| Crystal | Symmetry | Theory | Remark | Magnetization M [μB/atom] |
|---|---|---|---|---|
| NbRe2Al | Fm-3m | r²SCAN | - | 0.00 |
| MnAu2Sn | Fm-3m | PBEsol | - | 1.04 |
| Y4Zr3Ta4C8 | C2/m | r²SCAN | the magnetic order is undecided | 0.08 |
| Yb3Mg2Si3 | Cmcm | r²SCAN | the magnetic order is undecided | 0.06 |